{"compound": "RuFeO4", "space_group": "Cmmm", "method": "r²SCAN+U", "cell volume (12 atoms) [Å³]": 126.1, "volume per atom [Å³]": 10.51}
{"compound": "NaF", "space_group": "F-43m", "method": "optB88-vdW", "cell volume (8 atoms) [Å³]": 135.6, "volume per atom [Å³]": 16.95}
{"compound": "Nd4Si2O7Se3", "space_group": "I41/amd", "method": "r²SCAN", "cell volume [Å³]": 2127, "number of formula units Z": 8, "volume per atom [Å³]": 16.62}
{"compound": "Ni2Sc3", "space_group": "R-3", "method": "r²SCAN", "cell volume (hexagonal axes) [Å³]": 810.9, "number of formula units Z": 9}
{"compound": "CuAuLaCa", "space_group": "F-43m", "method": "GGA-PBEsol", "cell volume [Å³]": 373.5, "number of atoms in the cell": 16}
{"compound": "ZnMg3Se4", "space_group": "Amm2", "method": "PET-OMat-S (machine-learned potential)", "cell volume [Å³]": 418.2, "number of formula units Z": 2}
{"compound": "PtNi3Rh", "space_group": "Cm", "method": "GGA-PBEsol", "cell volume [Å³]": 120.8, "number of formula units Z": 2, "volume per atom [Å³]": 12.08}
{"compound": "ordered AlAs0.5Sb0.5", "space_group": "P-4m2", "method": "rSCAN", "cell volume [Å³]": 104.2, "number of atoms in the cell": 4, "volume per atom [Å³]": 26.06}
{"compound": "SnTiCa2O6", "space_group": "Pmm2", "method": "rigid-ion Morse (force field)", "remark": "doubtful", "cell volume (10 atoms) [Å³]": 121.9}
{"compound": "Pt3Mo", "space_group": "P63/mmc", "method": "GGA-PBEsol", "cell volume [Å³]": 120.0, "number of atoms in the cell": 8}
{"compound": "chalcopyrite MgGeP2", "method": "r²SCAN+rVV10", "cell volume (16 atoms) [Å³]": 349.8}
{"compound": "Ag3Li", "space_group": "Cmmm", "method": "LDA", "cell volume [Å³]": 123.9, "number of atoms in the cell": 8}
{"compound": "SiGe11", "space_group": "P3m1", "method": "GGA-PBE", "cell volume [Å³]": 283.3, "number of atoms in the cell": 12}
{"compound": "CaAg2Zn3", "space_group": "P6/mmm", "method": "r²SCAN", "cell volume [Å³]": 110.5, "number of formula units Z": 1}
{"compound": "AlInAsSb", "space_group": "R3m", "method": "SevenNet-0 (machine-learned potential)", "cell volume (hexagonal axes) [Å³]": 352.8, "number of formula units Z": 3}
{"compound": "PdBaF6", "space_group": "R-3", "method": "r²SCAN", "cell volume (hexagonal axes) [Å³]": 337.2, "number of formula units Z": 3, "volume per atom [Å³]": 14.05}